formula; symmetry; case; theory; result
HfTi5Mo2Ga4; C2/m; +2.4% biaxial strain in the (001) plane, other dimensions held; r²SCAN; "average nearest-neighbor distance ⟨dNN⟩ 2.745 Å; distance from hafnium to the closest atom in its first coordination shell 2.755 Å; longest Hf bond length in the first coordination shell 3.495 Å"
NiAl; Amm2; on the lattice of AgAl; r²SCAN; "average nearest-neighbor distance ⟨dNN⟩ 2.386 Å; average distance from the Ni site to its first coordination shell 2.701 Å"
Sn3S2Te4; P3m1; on the lattice of Zr3S2Te4; rVV10; "average nearest-neighbor distance ⟨dNN⟩ 2.865 Å; average distance from the Sn site to its first coordination shell 2.847 Å"
Os2Sb2TeS; P-1; -3.6% uniaxial strain along [010], other dimensions held; r²SCAN; "average nearest-neighbor distance ⟨dNN⟩ 2.486 Å; distance from osmium to the closest atom in its first coordination shell 2.348 Å; longest Os bond length in the first coordination shell 2.863 Å"
(10-10)-oriented Hf6PtSe2 surface; P-62m; 19.2 Å film; r²SCAN; "average nearest-neighbor distance ⟨dNN⟩ 2.750 Å; distance between the top and bottom atomic planes of the slab 17.70 Å; shortest interatomic distance d_min 2.606 Å"
RuCo3; P4/mmm; on the lattice of FeCo3; GGA-PBEsol; "average nearest-neighbor distance ⟨dNN⟩ 2.398 Å; Ru-site bond length averaged over the 8 nearest neighbours 2.489 Å"
CaNiF6; R-3; +4.5% uniaxial strain along [1-100], other dimensions held; r²SCAN; "average nearest-neighbor distance ⟨dNN⟩ 1.836 Å; distance from nickel to the closest atom in its first coordination shell 1.773 Å; longest Ni bond length in the first coordination shell 1.778 Å"
BaPbHf2O6; Pmm2; +4.5% shear strain between [001] and [010]; GGA-PBEsol; "average nearest-neighbor distance ⟨dNN⟩ 2.170 Å; distance from oxygen to the closest atom in its first coordination shell 2.014 Å; longest O bond length in the first coordination shell 2.136 Å"